Computed values

Formula; Space group; Method; Result
orthorhombic PaCaNaO4; Imma, No. 74; r2SCAN; "Na-site Vzz -0.152 ×10²¹ V/m²; ηQ(Na) 0.89; abs(CQ) for Na 0.382 MHz; highest-frequency Na NQR line 0.214 MHz; Ca-site Vzz 2.91 ×10²¹ V/m²; ηQ(Ca) 0.97"
monoclinic SnY2Si; P2_1/m, No. 11; r2SCAN; "Sn-site Vzz -14.9 ×10²¹ V/m²; ηQ(Sn) 0.55; Si-site Vzz -2.93 ×10²¹ V/m²; ηQ(Si) 0.47"
hexagonal VHf6As2; P-62m, No. 189; r2SCAN; "V-site Vzz 0.69 ×10²¹ V/m²; ηQ(V) 0.00; abs(CQ) for V 0.869 MHz; highest-frequency V NQR line 0.186 MHz; As-site Vzz -0.49 ×10²¹ V/m²; ηQ(As) 0.00"
monoclinic Ga4GeSe7; Pc, No. 7; r²SCAN+rVV10; "Ge-site Vzz -7.53 ×10²¹ V/m²; ηQ(Ge) 0.70; abs(CQ) for Ge 35.7 MHz; highest-frequency Ge NQR line 5.71 MHz"
Y4MgCr3O12; P-1; r²SCAN+U; "Mg-site Vzz -1.43 ×10²¹ V/m²; ηQ(Mg) 0.38; abs(CQ) for Mg 6.87 MHz; highest-frequency Mg NQR line 2.01 MHz"
trigonal AlZnPd4Hf2; P-3m1, No. 164; r2SCAN; "Hf-site Vzz -16.8 ×10²¹ V/m²; ηQ(Hf) 0.00; abs(CQ) for Hf 1367 MHz; highest-frequency Hf NQR line 293 MHz; Zn-site Vzz 6.78 ×10²¹ V/m²; ηQ(Zn) 0.00"
orthorhombic AuPd14Sb; Amm2, No. 38; r2SCAN; "Sb-site Vzz 9.62 ×10²¹ V/m²; ηQ(Sb) 0.20; abs(CQ) for Sb 126 MHz; highest-frequency Sb NQR line 37.6 MHz"
orthorhombic MnMgBaTe3; Cmcm, No. 63; r²SCAN+rVV10; "Ba-site Vzz -1.95 ×10²¹ V/m²; ηQ(Ba) 0.87; abs(CQ) for Ba 11.1 MHz; highest-frequency Ba NQR line 6.24 MHz; Mg-site Vzz 0.153 ×10²¹ V/m²; ηQ(Mg) 0.10"
monoclinic In3Ta2Ti4N3; C2/c, No. 15; r2SCAN; "Ta-site Vzz 6.91 ×10²¹ V/m²; ηQ(Ta) 0.05; abs(CQ) for Ta 530 MHz; highest-frequency Ta NQR line 114 MHz"
trigonal In2Cs3F9; P-3m1, No. 164; r2SCAN; "In-site Vzz 5.32 ×10²¹ V/m²; ηQ(In) 0.00; abs(CQ) for In 99.3 MHz; highest-frequency In NQR line 16.6 MHz"
cubic Fr2NaCmI6; Fm-3m, No. 225; r²SCAN+rVV10; "Fr-site Vzz 0.00 ×10²¹ V/m²; Na-site Vzz 0.00 ×10²¹ V/m²; Vzz at the Cm site 0.00 ×10²¹ V/m²; I-site Vzz 11.7 ×10²¹ V/m²; ηQ(I) 0.00; abs(CQ) for I 195 MHz"
tetragonal CdHgSe2; I-42d, No. 122; r²SCAN+rVV10; "Cd-site Vzz -0.28 ×10²¹ V/m²; ηQ(Cd) 0.00; Se-site Vzz -5.38 ×10²¹ V/m²; ηQ(Se) 0.99"
monoclinic SnCuLaS3; P2_1/m, No. 11; r2SCAN; "La-site Vzz 4.89 ×10²¹ V/m²; ηQ(La) 0.79; abs(CQ) for La 24.4 MHz; highest-frequency La NQR line 4.88 MHz; Cu-site Vzz 1.84 ×10²¹ V/m²; ηQ(Cu) 0.94"
tetragonal AgCa2Ge2; P4/mbm, No. 127; r2SCAN; "Ge-site Vzz -13.2 ×10²¹ V/m²; ηQ(Ge) 0.13; abs(CQ) for Ge 62.6 MHz; highest-frequency Ge NQR line 10.4 MHz"
orthorhombic Mo3V2TiB4; Amm2, No. 38; r2SCAN; "Ti-site Vzz -1.21 ×10²¹ V/m²; ηQ(Ti) 0.31; abs(CQ) for Ti 7.25 MHz; highest-frequency Ti NQR line 1.54 MHz; V-site Vzz 0.10 ×10²¹ V/m²; ηQ(V) 0.92"
orthorhombic NbZrSi2; Pmc2_1, No. 26; r2SCAN; "Zr-site Vzz -1.95 ×10²¹ V/m²; ηQ(Zr) 0.60; abs(CQ) for Zr 8.30 MHz; highest-frequency Zr NQR line 2.34 MHz; Nb-site Vzz -3.60 ×10²¹ V/m²; ηQ(Nb) 0.46"
hexagonal CuSm3GeS7; P6_3, No. 173; r2SCAN; "Cu-site Vzz 8.59 ×10²¹ V/m²; ηQ(Cu) 0.00; abs(CQ) for Cu 45.7 MHz; highest-frequency Cu NQR line 22.8 MHz; Ge-site Vzz -2.30 ×10²¹ V/m²; ηQ(Ge) 0.00"
orthorhombic YScCmSbO7; Imma, No. 74; r2SCAN; "Y-site Vzz -15.0 ×10²¹ V/m²; ηQ(Y) 0.44; Sc-site Vzz 4.80 ×10²¹ V/m²; ηQ(Sc) 0.45; abs(CQ) for Sc 25.6 MHz; highest-frequency Sc NQR line 5.36 MHz"
tetragonal InRu2Y2; P4/mbm, No. 127; r2SCAN; "In-site Vzz 16.5 ×10²¹ V/m²; ηQ(In) 0.00; abs(CQ) for In 307 MHz; highest-frequency In NQR line 51.2 MHz"
orthorhombic VBaSeS2; Amm2, No. 38; r2SCAN; "V-site Vzz -1.05 ×10²¹ V/m²; ηQ(V) 0.72; abs(CQ) for V 1.31 MHz; highest-frequency V NQR line 0.266 MHz; Se-site Vzz -9.93 ×10²¹ V/m²; ηQ(Se) 0.72"
monoclinic Ga4Sc3Y2; P2_1/c, No. 14; r2SCAN; "Y-site Vzz 3.32 ×10²¹ V/m²; ηQ(Y) 0.33"
Si3CCl7; C2/c; r²SCAN+rVV10; "C-site Vzz -0.49 ×10²¹ V/m²; ηQ(C) 0.25"
tetragonal Al2CuCr; P4/mmm, No. 123; r2SCAN; "Cr-site Vzz -0.80 ×10²¹ V/m²; ηQ(Cr) 0.00; abs(CQ) for Cr 2.89 MHz; highest-frequency Cr NQR line 1.45 MHz; Cu-site Vzz 4.98 ×10²¹ V/m²; ηQ(Cu) 0.00"
tetragonal PdRhLaAs2; P4/nmm, No. 129; r2SCAN; "La-site Vzz 0.04 ×10²¹ V/m²; Rh-site Vzz -4.30 ×10²¹ V/m²; ηQ(Rh) 0.00"